{"formula": "BaAuScSe3", "sg": "P21/m", "xc": "r2SCAN+SOC", "remark": "The undoped crystal's own electrons and holes change the coefficient by 10 μV/K or more up to 10¹⁹ per cm³ at 600 K and up to 10²⁰ at 900 K, and the second set's often at heavier doping and lower temperature too. Those values, of which some even have their sign reversed, hang on the gap, and on giving electrons and holes the same relaxation time. r2SCAN usually makes a gap too narrow. HSE06 gives these bands a gap of 0.87 eV", "undoped Seebeck coefficient (third, 300 K) [μV/K]": 378, "undoped Seebeck coefficient (third, 600 K) [μV/K]": 260, "undoped Seebeck coefficient (third, 900 K) [μV/K]": 153}
{"formula": "PdTl₂I₂Br₂", "sg": "Pmm2", "xc": "r2SCAN+SOC", "valence spin splitting [meV]": 0.00, "conduction spin splitting [meV]": 7, "conduction spin splitting coefficient α [eV Å]": 0.11}
{"formula": "CuPd₃Zr₂", "sg": "P4mm", "xc": "DFT (r2SCAN)", "elastic constant (C11) [GPa]": 207, "elastic constant (C12) [GPa]": 142, "elastic constant (C13) [GPa]": 112, "elastic constant (C33) [GPa]": 277, "elastic constant (C44) [GPa]": 57.3, "elastic constant (C66) [GPa]": 94.9}
{"formula": "NbNi3 on AlGaN2(0001)", "xc": "r2SCAN with HSE06 band edges", "remark": "this method failed its lab check", "electron barrier [eV]": 1.82, "hole barrier [eV]": 2.37}
{"formula": "Ba₃Ti₂O₈", "sg": "Cm", "xc": "r2SCAN+U+rVV10", "density [g/cm³]": 5.62}
{"formula": "ordered ZnSe₀.₈₇₅S₀.₁₂₅", "sg": "F4̄3m", "case": "Se_Zn, site 16e at 0.62 0.62 0.62", "xc": "r2SCAN with HSE06 band edges", "remark": "further charges may be stable", "transition level above valence band (+2/+1) [eV]": 0.08, "transition level below conduction band (+2/+1) [eV]": 2.39, "transition level above valence band (+1/0) [eV]": 0.47, "transition level below conduction band (+1/0) [eV]": 2.00, "transition level above valence band (0/-2) [eV]": 1.84, "transition level below conduction band (0/-2) [eV]": 0.63}
{"formula": "Al₂Ga₂AgMg₂", "sg": "C2/m", "xc": "DFT (r2SCAN)", "formation energy [eV/atom]": 0.0}
{"formula": "Hf3GeO8", "sg": "P-43m", "case": "Al on Ge's site", "xc": "r2SCAN with HSE06 band edges", "transition level above valence band (+1/0) [eV]": 0.85, "transition level below conduction band (+1/0) [eV]": 5.25, "transition level above valence band (0/-1) [eV]": 1.00, "transition level below conduction band (0/-1) [eV]": 5.10}
{"formula": "FrRbMnF5", "sg": "Pmmm", "xc": "hybrid DFT (HSE06)", "volume [Å³/atom]": 22}
{"formula": "IrCo₂Y₆", "sg": "C2/m", "xc": "DFT (r2SCAN)", "states at the Fermi level per eV per atom of its element (Y 4d)": 0.59, "states at the Fermi level per eV per atom of its element (Co 3d)": 0.47, "states at the Fermi level per eV per atom of its element (Ir 5d)": 0.15}
{"formula": "NaGaH4", "sg": "Cmcm", "xc": "DFT (r2SCAN)", "hole mass (along c) [m_e]": 1.2, "hole mass (along b) [m_e]": 1.3, "hole mass (along a) [m_e]": 2.1}
{"formula": "beta-ZnP2", "sg": "P21/c", "case": "Si on P's site, site 4e at 0.08 0.74 0.89", "xc": "r2SCAN with HSE06 band edges", "unpaired electrons (charge 0)": 1, "unpaired electrons (charge -1)": 0.00}